KCdSbCl6 [P312] ((0001) biaxial strain, ε = -3%) was studied in PBEsol (remark: without LO-TO splitting), where its highest zone-center phonon frequency equals 250 cm⁻¹.

ScHfTi2O4 [P2/m] was studied in SevenNet-l3i5 (machine-learned potential) (remark: without LO-TO splitting), where its highest zone-center phonon frequency equals 479 cm⁻¹.

TiAgAl [Immm] was studied in PET-OMAD-S (machine-learned potential) (remark: without LO-TO splitting), where its highest zone-center phonon frequency equals 346 cm⁻¹.

Within PBEsol, InAl3AsSb3 [R3m] (remark: without LO-TO splitting) is found to have a highest zone-center phonon frequency of 329 cm⁻¹.

TaNbSi2C4 [P3m1] ((10-10) plane strained biaxially by -4.5%, remaining dimensions unchanged) was studied in r2SCAN (remark: without LO-TO splitting), where its highest zone-center phonon frequency equals 850 cm⁻¹.

Within r2SCAN+U, CrSnF4 [C2/c] (remark: without LO-TO splitting) is found to have a highest zone-center phonon frequency of 500 cm⁻¹.

Within MACE-MPA-0 (machine-learned potential), Ca2C3 [Pnnm] (remark: without LO-TO splitting) is found to have a highest zone-center phonon frequency of 1527 cm⁻¹.

Ba3SrGe2S8 [Pm] was studied in r2SCAN (remark: without LO-TO splitting), where its highest zone-center phonon frequency equals 410 cm⁻¹.

Within r2SCAN, CuSbBO5 [C2/c] (remark: has imaginary modes; without LO-TO splitting) is found to have a highest zone-center phonon frequency of 1032 cm⁻¹.

Within r2SCAN, CuAlSeS [I212121] (remark: without LO-TO splitting) is found to have a highest zone-center phonon frequency of 418 cm⁻¹.

Na2SrGeCl6 [R3] was studied in MACE-MPA-0 (machine-learned potential) (remark: without LO-TO splitting), where its highest zone-center phonon frequency equals 219 cm⁻¹.

Within r2SCAN, ordered FeSe1.5S0.5 [Pm] (remark: without LO-TO splitting) is found to have a highest zone-center phonon frequency of 368 cm⁻¹.